DFT results

Calculations on Li2TlI3 (P-4m2) with PET-MAD-S 1.6 (machine-learned potential) (remark: without LO-TO splitting) yield a highest optical phonon frequency at Γ of 345 cm⁻¹.
With HISS, we obtain for GeSiO4 (Cmmm) a theoretical bandgap of 6.6 eV.